formula & symmetry & functional & result \\
\hline
AgAl$_2$Te$_4$ (silver aluminum telluride) & #111 & r2SCAN & unit-cell volume (Z = 1) 223.8 Å³ \\
MnFeF$_6$ (manganese iron fluoride) & #15 & r²SCAN+U & cell volume V (64 atoms) 805.8 Å³ \\
Rb8Li8Mg7RuO16 & Cm & r2SCAN & unit cell volume 1132 Å³; number of formula units Z 2 \\
AgInTe2 & P3m1 & RPBE & unit cell volume (Z = 1) 148.4 Å³ \\
Mg5CuO6 & Cm & PBEsol & conventional cell volume (Z = 2) 264.8 Å³ \\
Ba$_2$Ag$_5$Au$_{12}$ intermetallic & #166 & r2SCAN & unit cell volume (hexagonal axes) 1163 Å³; number of atoms in the cell 57 \\
HfPt$_2$S$_4$Se$_2$ & #164 & optB86b-vdW & conventional cell volume 188.2 Å³; number of atoms in the cell 9 \\
vacancy-ordered double perovskite Cs$_2$TeBr$_6$ & - & r2SCAN & unit cell volume 1353 Å³; number of formula units Z 4 \\
TiNbCr$_4$ intermetallic & #216 & PBEsol & unit-cell volume 317.7 Å³; number of formula units Z 4; volume per atom 13.24 Å³ \\
CsNaMnO$_2$ (cesium sodium manganese oxide) & #66 & PBE+U & unit cell volume (40 atoms) 729.6 Å³ \\
CdSnPbCl6 & No. 149 & LDA & unit-cell volume (Z = 1) 238.5 Å³ \\
K$_2$BeSe$_2$ (potassium beryllium selenide) & #72 & r²SCAN+rVV10 & conventional cell volume 523.4 Å³; number of atoms in the cell 20 \\
Tl$_2$CuNiCl$_6$ (thallium copper nickel chloride) & #87 & r²SCAN+U & unit-cell volume (20 atoms) 469.2 Å³ \\
Hg$_2$TeCl$_2$ & #11 & r²SCAN+rVV10 & cell volume V 291.9 Å³; number of atoms in the cell 10; volume per atom 29.19 Å³ \\
Pb$_2$CaB$_6$O$_{12}$ & #148 & rev-vdW-DF2 & cell volume V (hexagonal axes, Z = 3) 747.2 Å³ \\
CoNiZn2 & P4/mmm & HSE03 & cell volume V 46.69 Å³; number of atoms in the cell 4; volume per atom 11.67 Å³ \\
CuGaO (copper gallium oxide) & #139 & r2SCAN & unit cell volume 345.6 Å³; number of atoms in the cell 24 \\
W$_2$Mo$_3$C$_5$ (tungsten molybdenum carbide) & #187 & LDA & cell volume 101.0 Å³; number of atoms in the cell 10; volume per atom 10.10 Å³ \\
TlAsS3 & Immm & r²SCAN+rVV10 & unit-cell volume 506.4 Å³; number of atoms in the cell 20 \\
Rb$_3$Y$_3$Te$_2$S$_4$ & #164 & r²SCAN+rVV10 & unit-cell volume (12 atoms) 359.5 Å³; volume per atom 29.96 Å³ \\
Ta$_2$MoGa intermetallic & #123 & r2SCAN & unit-cell volume (4 atoms) 66.09 Å³; volume per atom 16.52 Å³ \\
In3Ga2As3Sb2 & Imm2 & SevenNet-0 (machine-learned potential) & volume of the unit cell 594.3 Å³; number of formula units Z 2 \\
α-ZrNI & Pmmn & r²SCANh & unit-cell volume 150.9 Å³; number of atoms in the cell 6; volume per atom 25.15 Å³ \\
Rb$_3$PuF$_7$ (rubidium plutonium fluoride) & #8 & r²SCAN+U & cell volume V (Z = 2) 468.8 Å³ \\